Within r²SCAN, BaNiIrSi2 (I-4m2) is found to have a density of states at the Fermi energy including spin-orbit interaction of 0.49 per eV per atom.

AlAu2MgZn (P3m1, No. 156) was studied in r²SCAN, where its density of states at the Fermi energy including spin-orbit interaction equals 0.23 per eV per atom.

CoPuSn (P-62m, No. 189) was studied in r²SCAN, where its density of states at the Fermi energy including spin-orbit interaction equals 0.85 per eV per atom.

Within r²SCAN, Ag4Te2S (C2/m) is found to have a density of states at the Fermi energy including spin-orbit interaction of 0.16 per eV per atom.